Computed values

According to PET-OMAD, SrAgHg in Imm2 has a rise of pressure for each kelvin at fixed volume and 300 K by a learned potential of 2.33 MPa/K.

At the PET-OMAD level, PtNbGe in Pnma, #62 shows a rise of pressure for each kelvin at fixed volume and 300 K by a learned potential of 6.20 MPa/K.

According to PET-OMAD, Ca3Mg in Pm-3m has a rise of pressure for each kelvin at fixed volume and 300 K by a learned potential of 1.53 MPa/K.

At the PET-OMAD level, ZrOsSb in F-43m shows a rise of pressure for each kelvin at fixed volume and 300 K by a learned potential of 3.82 MPa/K.